DFT results

## HgMgS<sub>2</sub> (R3m)
DFT-PBE results
cell volume V (hexagonal axes): 299.2 Å³
number of atoms in the cell: 12
volume per atom: 24.93 Å³

## MgOF (C2/m)
hybrid DFT (HSE06) results
cell volume V (12 atoms): 118.6 Å³
volume per atom: 9.881 Å³